DFT results

PET-OMAD-S (machine-learned potential) run on CaAu₄Ag₂ in I4/mmm finished: C44 = 17.65 GPa, ν (Hill average) = 0.377, longitudinal wave speed c_L in a polycrystal = 3.323 km s⁻¹, transverse sound velocity v_t of the polycrystalline aggregate = 1.479 km s⁻¹, Debye temperature from elastic constants = 186.6 K
PET-OMat-S (machine-learned potential) run on CaPtGe in P6̄2m finished: C44 = 41.76 GPa, ν (Hill average) = 0.330, longitudinal wave speed c_L in a polycrystal = 3.879 km s⁻¹, transverse sound velocity v_t of the polycrystalline aggregate = 1.955 km s⁻¹, Debye temperature from elastic constants = 240.3 K
PET-OMat-S (machine-learned potential) run on CaFe₂C₂ in I4/mmm finished: C44 = 28.89 GPa, ν (Hill average) = 0.253, longitudinal wave speed c_L in a polycrystal = 6.388 km s⁻¹, transverse sound velocity v_t of the polycrystalline aggregate = 3.671 km s⁻¹, Debye temperature from elastic constants = 532.6 K
MACE-MPA-0 (machine-learned potential) run on WCo₂Cu in I4/mmm finished: C44 = 155.5 GPa, ν (Hill average) = 0.316, longitudinal wave speed c_L in a polycrystal = 5.518 km s⁻¹, transverse sound velocity v_t of the polycrystalline aggregate = 2.862 km s⁻¹, Debye temperature from elastic constants = 416.5 K